Simulation summary

| Crystal | Symmetry | Theory | Remark | Result |
|---|---|---|---|---|
| BaSm2CoO5 | #71 | r2SCAN+U | - | conventional cell volume 261.5 Å³; number of formula units Z 2; volume per atom 14.53 Å³ |
| LiAuS2 | #2 | r2SCAN meta-GGA | - | unit-cell volume (Z = 2) 155.0 Å³ |
| HfZn3 | P63/mmc | DFT (PBEsol) | - | unit cell volume (Z = 2) 123.0 Å³ |
| Rb2K4O | #11 | r2SCAN meta-GGA | - | volume of the unit cell (Z = 4) 1733 Å³; volume per atom 61.91 Å³ |
| ZrTiSe6 | #6 | DFT-LDA | - | unit cell volume (8 atoms) 168.4 Å³ |
| CuNiPdO4 | #74 | r2SCANh | - | unit cell volume (28 atoms) 296.8 Å³ |
| spinel Fe2GeO4 | - | CHGNet 0.3.0 (machine-learned potential) | - | unit cell volume (Z = 8) 619.2 Å³ |
| Ca6PBiCl6 | #123 | DFT (PBE) | - | unit cell volume 406.7 Å³; number of formula units Z 1; volume per atom 29.05 Å³ |
| cubic Rb2SiF6 | #225 | WC | - | cell volume V 556.6 Å³; number of formula units Z 4; volume per atom 15.46 Å³ |
| GeSiO4 | C2221 | DFT-LDA | - | unit-cell volume 317.0 Å³; number of atoms in the cell 24 |
| NaBeAlO3 | Cc | r2SCAN meta-GGA | - | conventional cell volume (Z = 4) 238.3 Å³ |
| Zr2AgAl | #123 | DFT-LDA | - | conventional cell volume (Z = 1) 73.03 Å³ |
| SrCaZnTeO6 | #8 | HSEsol+SOC | - | volume of the conventional unit cell 237.9 Å³; number of formula units Z 2 |
| cubic BaF2 | #225 | DFT (PBEsol) | - | cell volume 230.5 Å³; number of atoms in the cell 12 |
| KFeAlH6 | #5 | SevenNet-l3i5+D3(BJ) (machine-learned potential) | doubtful: it relaxed to a cell whose proportions differ from the given one's by over 8% | conventional cell volume (Z = 2) 180.6 Å³ |
| MgCo2 | #227 | r2SCAN meta-GGA | - | cell volume V (Z = 8) 317.0 Å³ |
| Mg2Y2Ag3Au | #107 | r2SCAN meta-GGA | - | cell volume (Z = 2) 334.6 Å³ |
| MgGa2Te4 | #4 | r2SCAN+rVV10 | - | conventional cell volume (14 atoms) 452.1 Å³ |
| Mn2O3 | #148 | r2SCAN+U | - | unit-cell volume (hexagonal axes) 1272 Å³; number of formula units Z 24; volume per atom 10.60 Å³ |
| Nb2Zn3Ga3 | #69 | r2SCAN meta-GGA | - | unit cell volume 483.2 Å³; number of atoms in the cell 32 |
| LiInSn2Br6 | #146 | r2SCAN+rVV10 | - | volume of the unit cell (hexagonal axes, 30 atoms) 972.3 Å³; volume per atom 32.41 Å³ |
| In3Al2PSb4 | C2 | r2SCAN meta-GGA | - | conventional cell volume (20 atoms) 611.0 Å³ |
| Li47TcO23N | #6 | r2SCAN meta-GGA | - | volume of the conventional unit cell (72 atoms) 575.3 Å³ |
| AgGaSe2 | #39 | DFT (PBEsol) | - | unit cell volume 784.6 Å³; number of atoms in the cell 32 |
| SrLaAu2Sb2 | #164 | PET-MAD-S 1.6 (machine-learned potential) | - | unit cell volume 165.7 Å³; number of formula units Z 1 |
| CrNbSe4 | #156 | r2SCAN+rVV10 | - | volume of the unit cell 130.0 Å³; number of formula units Z 1 |
| BeAl2P2 | P63/mmc | r2SCAN+D3(BJ) | - | volume of the conventional unit cell (10 atoms) 167.4 Å³ |
| Ti3Mo2 | #166 | BEEF-vdW | - | cell volume (hexagonal axes, Z = 3) 245.1 Å³ |
| GaSb2BP4 | #6 | DFT (PBEsol) | - | unit cell volume 168.7 Å³; number of formula units Z 1; volume per atom 21.08 Å³ |
| Ga4AlN4Sb | Imm2 | r2SCAN-L | - | volume of the unit cell (Z = 2) 272.9 Å³ |
| Ba3Pd9Sn2 | #71 | r2SCAN meta-GGA | - | cell volume V 647.6 Å³; number of formula units Z 2; volume per atom 23.13 Å³ |
| TiSiC2 | #8 | PET-OMat-S (machine-learned potential) | - | cell volume V 666.2 Å³; number of atoms in the cell 56 |